Q: What does HSE06 give for a $\mathrm{Zn_{i}}$ center in hexagonal zinc sulfide (remark: further charges may be stable)?
A: The ZPL energy for hole capture by the +1 charge state is 1.99 eV, the relaxation energy for hole capture in charge state +1 is 0.58 eV, the average vibrational quantum for hole capture by a center of charge +1 is 34 meV, the HR factor S, lower limit (h⁺ capture, charge state +1) is 17.2, the classical hole capture barrier from the configuration coordinate diagram (initial charge +1) is 0.86 eV and the vertical emission energy for radiative hole capture by the +1 state is 1.41 eV.

Task: estimate the r2SCAN with HSE06 band edges result for a $\mathrm{Zr_{Y}}$ center in yttrium molybdate (Y$_2$Mo$_3$O$_{12}$) [Pba2, no. 32] (site 4c at 0.19 0.5 0.47) (remark: further charges may be stable).
Answer: ZPL energy for hole capture by the 0 charge state 3.72 eV, relaxation energy for hole capture in charge state 0 1.09 eV, average vibrational quantum for hole capture by a center of charge 0 84 meV, HR factor S, lower limit (h⁺ capture, charge state 0) 12.9, classical hole capture barrier from the configuration coordinate diagram (initial charge 0) 1.58 eV and vertical emission energy for radiative hole capture by the 0 state 2.63 eV